Formula & Symmetry & Method & Result \\
\hline
Al8 Pd3 Sr3 & Immm & DFT (r2SCAN) & electrons per atom (filled shells, Pd 4d) 9.4; band centre from the Fermi level (filled shells, Pd 4d) -3.51 eV; electrons per atom (filled shells, Al 3p) 2.4; band centre from the Fermi level (filled shells, Al 3p) -2.73 eV \\
Ga1 Pd1 Rh2 Sc4 & R-3m & DFT (r2SCAN) & electrons per atom (filled shells, Ga 4s) 1.3; band centre from the Fermi level (filled shells, Ga 4s) -6.73 eV; electrons per atom (filled shells, Ga 4p) 2.7; band centre from the Fermi level (filled shells, Ga 4p) -2.52 eV \\
Cu2 F9 K3 Mg1 & Pmmm & r²SCAN+U & electrons per atom (filled shells, K 3p) 6.0; band centre from the valence band top (filled shells, K 3p) -11.11 eV; electrons per atom (filled shells, Cu 3d) 9.1; band centre from the valence band top (filled shells, Cu 3d) -3.62 eV; electrons per atom (filled shells, F 2p) 5.8; band centre from the valence band top (filled shells, F 2p) -3.12 eV \\
La3 Np1 Rb3 S8 & R-3m & r²SCAN+rVV10 & electrons per atom (filled shells, Rb 4p) 6.0; band centre from the valence band top (filled shells, Rb 4p) -10.51 eV; electrons per atom (filled shells, La 5d) 1.7; electrons per atom (filled shells, La 4f) 0.2; band centre from the valence band top (filled shells, La 4f) -1.43 eV; electrons per atom (filled shells, Np 6d) 2.3 \\